Computed values

Compound  Symmetry  Method  Result
intermetallic MgYCu2  Fm-3m, no. 225  GGA-PBEsol  unit cell volume 282.5 Å³; number of formula units Z 4
intermetallic NaZn2  Fd-3m, no. 227  GGA-PBEsol  unit cell volume 430.9 Å³; number of formula units Z 8; volume per atom 17.95 Å³
VW11O33  P1  r2SCAN+U  conventional cell volume (Z = 1) 619.2 Å³
intermetallic TaWCo3Cu  R3m, no. 160  MACE-MPA-0 (machine-learned potential)  cell volume V (hexagonal axes, Z = 3) 226.5 Å³